{"formula": "non-crystalline Ge0.4S0.29Se0.19Te0.12", "xc": "r2SCAN with HSE06's shift", "remark": "a learned potential made the glass", "refractive index (1550 nm)": 2.860}
{"formula": "non-crystalline Se0.73Sn0.15Ge0.12", "xc": "r2SCAN with HSE06's shift", "remark": "a learned potential made the glass", "refractive index (1550 nm)": 2.720}
{"formula": "amorphous Si39Te61", "xc": "r2SCAN with HSE06's shift", "remark": "a learned potential made the glass", "refractive index (1550 nm)": 3.020}
{"formula": "non-crystalline Se0.85Ge0.15", "xc": "r2SCAN with HSE06's shift", "remark": "a learned potential made the glass", "refractive index (1550 nm)": 2.572}
{"formula": "non-crystalline S0.5Sb0.33Se0.1Ge0.07", "xc": "r2SCAN with HSE06's shift", "remark": "a learned potential made the glass", "refractive index (1550 nm)": 2.767}
{"formula": "amorphous Ge20Se80", "xc": "r2SCAN with HSE06's shift", "remark": "a learned potential made the glass", "refractive index (1550 nm)": 2.452}
{"formula": "non-crystalline Ge0.35Te0.34S0.31", "xc": "r2SCAN with HSE06's shift", "remark": "a learned potential made the glass", "refractive index (1550 nm)": 3.264}
{"formula": "non-crystalline As0.38Se0.37Ge0.25", "xc": "r2SCAN with HSE06's shift", "remark": "a learned potential made the glass", "refractive index (1550 nm)": 3.159}
{"formula": "non-crystalline Se0.66Ga0.27As0.07", "xc": "r2SCAN with HSE06's shift", "remark": "a learned potential made the glass", "refractive index (1550 nm)": 2.587}
{"formula": "non-crystalline Si0.4Ge0.28Se0.19Te0.13", "xc": "r2SCAN with HSE06's shift", "remark": "a learned potential made the glass", "refractive index (1550 nm)": 3.924}
{"formula": "non-crystalline Se0.73Te0.14Ge0.13", "xc": "r2SCAN with HSE06's shift", "remark": "a learned potential made the glass", "refractive index (1550 nm)": 2.888}
{"formula": "non-crystalline Te0.66Ge0.25Se0.09", "xc": "r2SCAN with HSE06's shift", "remark": "a learned potential made the glass", "refractive index (1550 nm)": 4.249}
{"formula": "non-crystalline Se0.56As0.44", "xc": "r2SCAN with HSE06's shift", "remark": "a learned potential made the glass", "refractive index (1550 nm)": 2.856}
{"formula": "amorphous Si21S58Se21", "xc": "r2SCAN with HSE06's shift", "remark": "a learned potential made the glass", "refractive index (1550 nm)": 1.973}
{"formula": "amorphous As30Se39Te31", "xc": "r2SCAN with HSE06's shift", "remark": "a learned potential made the glass", "refractive index (1550 nm)": 3.544}
{"formula": "non-crystalline S0.31Ga0.3As0.25Se0.14", "xc": "r2SCAN with HSE06's shift", "remark": "a learned potential made the glass", "refractive index (1550 nm)": 2.762}
{"formula": "amorphous Ge37Te63", "xc": "r2SCAN with HSE06's shift", "remark": "a learned potential made the glass", "refractive index (1550 nm)": 4.512}
{"formula": "non-crystalline Se0.63Ge0.31Te0.06", "xc": "r2SCAN with HSE06's shift", "remark": "a learned potential made the glass", "refractive index (1550 nm)": 2.588}
{"formula": "non-crystalline Ge0.49S0.27Se0.24", "xc": "r2SCAN with HSE06's shift", "remark": "a learned potential made the glass", "refractive index (1550 nm)": 3.101}
{"formula": "non-crystalline Te0.5Ge0.34Se0.16", "xc": "r2SCAN with HSE06's shift", "remark": "a learned potential made the glass", "refractive index (1550 nm)": 3.918}